Computed values

r2SCAN gives a dilute Ge solute in Heusler Co2MnSi in Fm-3m (remark: it replaces Si) a dissolution energy at saturation of 0.04 eV and a ΔV on adding the solute of 2.4 Å³ per solute atom. r2SCAN gives LaRhAu2 in I4/mmm a reflectivity at 450 nm of 51 %, a reflectivity at 550 nm of 51 %, a reflectivity at 633 nm of 55 % and a reflectivity at 650 nm of 55 %. r2SCAN+rVV10 gives IrF6 in Pnma an electron DOS mass mde of 24 m_e, a conduction-band effective DOS at 300 K of 3e+21 per cm³, an energy of the next same-spin conduction band above the lowest conduction band of 0.00 eV, a mh of 29 m_e, a density of states effective mass of holes of 16 m_e and an effective DOS Nv (T = 300 K) of 1.7e+21 per cm³. r2SCAN gives LiCa₆Ni₃O₁₂ in P1, no. 1 a G of 59 GPa and a modulus of elasticity of 152 GPa. HSE06 predicts that SrGaIrO₅ in C2/c, no. 15 has an electronic part of the relative permittivity (εel) of 6.55, an index of refraction (n) of 2.56, a n_max − n_min of 0.854, a sub-bandgap reflectance of 0.192 and an electronic polarizability of 16.1 Å³ per formula unit. LDA gives the (10-10) face of Ca₂Pd in P-62m, no. 189 (6.8 Å thick layer) (remark: doubtful: it includes the strain energy of another functional's geometry) a specific surface energy of 0.76 J m⁻². r2SCAN gives Bi₂MgPdO₆ in P2₁/c, no. 14 (temp. 300 K) a cubic anharmonic force as a percentage of the harmonic force at classical thermal displacements of 15, a percentage of the inverse lifetime of heat-carrying phonons due to four-phonon collisions of 6 and a percentage of κ_lat carried by phonon coherences of 13. r2SCAN predicts that K₂Ag₃S₂I in R-3m, no. 166 has an E_form of -0.77 eV/atom. HSE06 gives Cs2Rb2BeP2 in R-3m an electron band mass of 0.31 m_e. MACE-MPA-0 (machine-learned potential) predicts that LiLuPdGe in F-43m, no. 216 has a Voigt–Reuss–Hill shear modulus of 38.83 GPa, an isotropic Young's modulus in the Voigt–Reuss–Hill (VRH) scheme of 103.3 GPa, a second-order elastic constant C11 of 129.7 GPa, a second-order elastic constant C12 of 87.43 GPa, a second-order elastic constant C44 of 58.27 GPa and a νH of 0.330. r2SCAN+rVV10 gives I41md NbP(101) on Fm-3m K2SnCl6(111), fit 3 (remark: this method failed a lab check: work of separation) an interfacial work of separation of 1.60 J m⁻². r2SCAN predicts that Y5Pt4 in Pnma has a C44 of 26.3 GPa, a C55 of 25.1 GPa and a C66 of 16.3 GPa. PBEsol gives Au2ZnSnTe4 in I-4 a lowest ω_opt(Γ) (< 0 if imaginary) of 24.45 1/cm. r2SCAN+rVV10 predicts that tetragonal TiIr has a DOS within ~0.2 eV of EF of 0.875 states/eV per atom and an avg. Fermi velocity vF of 4.490 10⁵ m/s. r2SCAN predicts that Zn5Te4S in Imm2 has a magnetic moment per atom of 0.00 μ_B/atom. rev-vdW-DF2 gives In3GaN2As2 in Cmm2 an atomic volume of 20.8 Å³/atom.